Simulation summary

With DFT (r2SCAN), we obtain for InAu4Mn (P4/mmm) a volume of 18.0 Å³/atom. With r²SCAN+rVV10, we obtain for In7CsS9 (Pmmn) an electron mass (along c) of 0.30 m_e, an electron mass (along a) of 0.30 m_e and an electron mass (along b) of 0.51 m_e. Calculations on Zn3HgMg2Te6 (P3m1) with DFT (r2SCAN) yield a lowest optical phonon at the zone centre (negative if imaginary) of 19.14 cm⁻¹, a mean lattice thermal conductivity at 300 K of 2.788 W/(m K), a lattice thermal conductivity across the c axis at 300 K of 3.495 W/(m K) and a mean lattice thermal conductivity at 300 K with a single isotope of each element of 2.869 W/(m K). With r²SCAN+rVV10 with dielectric-dependent hybrid r²SCAN band edges, we obtain for the tetragonal AlInAs2(100) [zincblende (110)]/tetragonal InGaAs2(100) [zincblende (110)] interface (remark: not checked against measurements) a valence offset (film less substrate) of -0.33 eV and a conduction offset (film less substrate) of 0.68 eV. Calculations on RaB2O4 (Pbcn) with DFT (r2SCAN) yield a volume of 15.1 Å³/atom. Calculations on Nb3WFe2 (P4/mmm) (spins alternating (100) planes) with DFT (LDA) (remark: doubtful: it includes the strain energy of another functional's geometry) yield an energy relative to the ferromagnetic start of -20.09 meV per Fe atom. Calculations on Au3InSn (Pmmn) with DFT (r2SCAN) yield a permittivity at 633 nm (ε1) of -21 and a permittivity at 633 nm (ε2) of 18. With HSEsol, we obtain for Cd7ZnIn16Br32 (C2/m) an energy of formation of -0.81 eV/atom.